Q: What does PET-MAD-S 1.6 (machine-learned potential) give for CGe6Si [P3m1]?
A: The cell volume is 157.4 Å³ and the number of formula units Z is 1.

Task: estimate the DFT-PBEsol result for Sn5C4Ge [R3m].
Answer: cell volume (hexagonal axes, 30 atoms) 538.7 Å³